DFT results

tribarium silicate in I4/mcm by SevenNet-l3i5 (machine-learned potential) → volume of the unit cell (36 atoms) 624.3 Å³, volume per atom 17.34 Å³
Bi2Cd2Zr3S11 in P-3m1 by r2SCAN+rVV10 → volume of the unit cell 417.2 Å³, number of atoms in the cell 18
NiCuSr2N2 in Pmmm by DFT (r2SCAN) → volume of the unit cell (Z = 1) 101.6 Å³
samarium monoaluminate in Pnma by RPBE → volume of the unit cell (20 atoms) 220.8 Å³
NH4MnAs3S6 in R3 by DFT (r2SCAN) → volume of the unit cell (hexagonal axes) 825.8 Å³, number of formula units Z 3
Pa2GdSb3 in P63/mmc by DFT-PBE → volume of the unit cell (Z = 2) 363.5 Å³
MnCo in R-3m by DFT (r2SCAN) → volume of the unit cell (hexagonal axes, Z = 6) 147.0 Å³, volume per atom 12.25 Å³
Be2Cd2STe3 in P3m1 by hybrid DFT (HSE06) → volume of the unit cell (8 atoms) 210.7 Å³